Al$_{5}$Ti$_{2}$ (C2/m); PBEsol+DMFT; maximum long-time d-shell magnetic moment in the paramagnetic phase 0.230 Bohr magnetons; highest instantaneous on-site magnetic moment of the d electrons 1.673 Bohr magnetons; quasiparticle mass enhancement factor m*/m$_{b}$ 1.203